Calculated properties

rock-salt SnS in Fm-3m, No. 225
functional: r²SCAN
unit cell volume: 195.7 Å³
number of atoms in the cell: 8

Ag6CdAl in P4/mmm, No. 123
functional: r²SCAN
cell volume: 138.4 Å³
number of formula units Z: 1

LiPbBr3 in Pm-3m, No. 221
functional: SevenNet-l3i5 (machine-learned potential)
cell volume V: 209.3 Å³
number of formula units Z: 1

WGePbO6 in P2, No. 3
functional: PBEsol
cell volume: 186.3 Å³
number of atoms in the cell: 9

Sr2Au3Ge in R-3m
functional: PBEsol
volume of the unit cell (hexagonal axes, 18 atoms): 394.8 Å³

NbNi2Al in P4/mmm
functional: PET-OMat-S (machine-learned potential)
volume of the conventional unit cell: 52.61 Å³
number of formula units Z: 1

K2C3O4F6 in C2/m, No. 12
functional: PBE0
conventional cell volume: 527.1 Å³
number of formula units Z: 2
volume per atom: 17.57 Å³

AlPO4 in P21
functional: LDA
volume of the conventional unit cell (Z = 2): 179.6 Å³

LiAgBe4 in F-43m, No. 216
functional: r²SCAN
conventional cell volume: 241.7 Å³
number of atoms in the cell: 24
volume per atom: 10.07 Å³

TiNi3Rh3B3 in P63mc, No. 186
functional: r²SCAN
unit cell volume (Z = 2): 213.8 Å³

ordered Ba0.75Sr0.25O in Cmmm, No. 65
functional: r²SCAN
unit cell volume (16 atoms): 324.2 Å³

TiN in P63/mmc, No. 194
functional: CHGNet 0.3.0 (machine-learned potential)
cell volume V (Z = 4): 78.45 Å³